crystal & space group & case & method & remark & result \\
\hline
Hf4C3O & Cmmm & - & rMS-RPBEl & - & formation energy per atom -1.41 eV/atom \\
WC-type NbN & P-6m2 & - & HSE06 with spin–orbit coupling & - & Sa (undoped, 300 K) 4 μV K⁻¹; Sa (undoped, 600 K) 25 μV K⁻¹; Sa (undoped, 900 K) 49 μV K⁻¹; undoped c-axis Seebeck coefficient at 300 K 12 μV K⁻¹; undoped c-axis Seebeck coefficient at 600 K 27 μV K⁻¹; undoped c-axis Seebeck coefficient at 900 K 44 μV K⁻¹ \\
TbBi2O4Br & P4/mmm & N on O's site & DD-RSH-CAM & 4f levels left out & (+3/+2) charge transition level above the VBM 1.49 eV; (+3/+2) charge transition level below the CBM 1.35 eV \\
Ta2Nb3Ti2 & R-3m & - & HISS & - & cell volume per atom 17.7 A^3/atom \\